r²SCAN run on BiAl(BO3)2(10-1) surface (space group C2), O-terminated, with O and O beneath finished: surface energy = 0.95 J/m²
r2SCAN+rVV10 run on BaAg2SiS4 (space group I-42m), (001) surface (remark: may be polar) finished: surface energy = 0.90 J/m²
r²SCAN run on Nb4Pd5(210) surface (space group I4/mmm) finished: surface energy = 2.03 J/m²
r²SCAN run on TiRhCuSn(110) surface (space group F-43m), slab thickness = 8.8 Å finished: surface energy = 1.50 J/m²
r²SCAN run on GdTa3O9(10-1) surface (space group P2_1/m), terminated by 2 O, with Gd and O beneath finished: surface energy = 1.19 J/m²
HISS run on chalcopyrite CuBSe2(110) surface (space group I-42d), slab thickness = 7.4 Å (remark: doubtful: it includes the strain energy of another functional's geometry) finished: surface energy = 0.31 J/m²
r²SCAN run on Cs2SiS3(110) surface (space group C2/m) finished: surface energy = 0.19 J/m²
rMS-RPBEl run on Hg2ZnS3 (space group Cmc21), (010) surface, 10.5 Å film (remark: doubtful: it includes the strain energy of another functional's geometry) finished: surface energy = 0.11 J/m²
r²SCAN run on SrGaH5(001) surface (space group Pnma), Sr-terminated, with 2 H beneath finished: surface energy = 0.40 J/m²
r2SCAN+rVV10 run on BiAuTe(010) surface (space group C2/c) finished: surface energy = 0.42 J/m²
r²SCAN run on ordered CdSe0.75S0.25(100) surface (space group Pmn2_1) finished: surface energy = 0.35 J/m²
r²SCAN run on Sr2Ca4La (space group P3m1), (11-20) surface, 3.9 Å film finished: surface energy = 0.54 J/m²
r2SCAN+U run on Ta2VO6 (space group P42/mnm), (001) surface, ending in half a plane of VO2 over TaO2 finished: surface energy = 1.61 J/m²
r²SCAN run on Fe2ReAl(103) surface (space group P4/mmm) finished: surface energy = 2.63 J/m²
r²SCAN run on hexagonal yttria(01-11) surface (space group P-3m1), O-terminated, with Y beneath finished: surface energy = 1.04 J/m² [experiment: Y2O3 (cubic, Ia-3): mean surface energy 1.66 J/m² (surface enthalpy)]
r²SCAN run on SrBeSi(0001) surface (space group P6_3/mmc) finished: surface energy = 1.18 J/m²
r²SCAN run on PbPt6O8(100) surface (space group Pm-3) finished: surface energy = 1.03 J/m²
EAM (force field) run on TiTa2Mo(010) surface (space group Immm), slab thickness = 6.9 Å finished: surface energy = 1.89 J/m²
r²SCAN run on VNiSi(101) surface (space group Pnma) finished: surface energy = 2.52 J/m²
LDA run on HfPtSi (space group Pnma), (210) surface finished: surface energy = 2.13 J/m²
r²SCAN run on ThPdGa5 (space group P4/mmm), (113) surface finished: surface energy = 0.94 J/m²
r2SCAN+rVV10 run on Sb2F13(001) surface (space group P-1), F-terminated, with F beneath (remark: The work function lies outside the usual range, so it may be wrong) finished: surface energy = 0.13 J/m²
r²SCAN run on Ti2Fe (space group I4/mmm), (110) surface, 8.3 Å film finished: surface energy = 2.10 J/m²
r²SCAN run on ordered In0.75Ga0.25P(100) surface (space group P-43m), terminated by a half layer of In, with 2 P beneath finished: surface energy = 1.03 J/m²
r²SCAN run on NaCaNi2Ti8N12(401) surface (space group C2/m) finished: surface energy = 1.25 J/m²
r²SCAN run on MgHfN2(10-14) surface (space group R-3m), MgHfN2-terminated, with MgHfN2 beneath finished: surface energy = 1.36 J/m²
r²SCAN run on zinc-blende silicon carbide(111) surface (remark: may be polar) finished: surface energy = 4.25 J/m² [experiment: SiC (hexagonal, P63mc): mean surface energy 3 J/m²]
r²SCAN run on HfNb2C2(11-1) surface (space group C2/c) finished: surface energy = 2.34 J/m²
r²SCAN run on Mn2FeRh4Sb(001) surface (space group P4/mmm) finished: surface energy = 2.05 J/m²
rigid-ion Morse (force field) run on titanium orthosilicate(001) surface (space group P-42_1m), slab thickness = 5.7 Å finished: surface energy = 0.98 J/m²
r2SCAN+rVV10 run on Li2MgBr4(100) surface (space group Cmmm) finished: surface energy = 0.31 J/m²
r²SCAN run on Ba3Sr4O7(011) surface (space group Immm) finished: surface energy = 0.62 J/m²